* AgMgSn2Te4 [#10]: r2SCAN+rVV10 computed band gap with SOC 0.00 eV
* Y4PtIn [#216]: r2SCAN computed band gap with SOC 0.00 eV
* YMgPt2Ga2 [#164]: r2SCAN computed band gap with SOC 0.00 eV
* Ba8IrPt3 [R-3m]: r2SCAN+rVV10 computed band gap with SOC 0.00 eV
* BaHfAs2 [#194]: HSE06 computed band gap with SOC 0.00 eV
* Au6Zn2In [#12]: r2SCAN computed band gap with SOC 0.00 eV
* SrMg2SbAs [P-3m1], random alloy: HSE06 computed band gap with SOC 1.51 eV, computed lowest direct bandgap 2.18 eV, computed band-gap bowing 0.24 eV
* Au6SiBi2 [#225]: HSE06 computed band gap with SOC 0.00 eV
* Ca2SbAs2 [#127]: HSE06 computed band gap with SOC 0.00 eV
* MgTaCo4 [#216]: r2SCAN computed band gap with SOC 0.00 eV
* BiPuO4 [#141]: r2SCAN+U computed band gap with SOC 0.00 eV
* HfTiGa2 [#123]: r2SCAN computed band gap with SOC 0.00 eV
* La3FeSn [#221]: r2SCAN computed band gap with SOC 0.00 eV
* Co3Pt [#139]: r2SCAN computed band gap with SOC 0.00 eV
* Ta3O8 [#51]: r2SCAN computed band gap with SOC 0.00 eV
* Hf0.875Sn0.125O2 [#14], substitutionally disordered alloy: HSE06 computed band gap with SOC 5.20 eV